First-principles data

Task: estimate the PBEsol result for HfVS₂Se₂ (space group C2/m) (remark: another spin order may be lower).
Answer: magnetic moment 1.06 μB per formula unit